Task: estimate the r2SCAN result for Ta3Nb3Rh2 (space group No. 155).
Answer: imaginary part of the interband dielectric function at 3 eV 20 and imaginary part of the interband dielectric function at 5 eV 12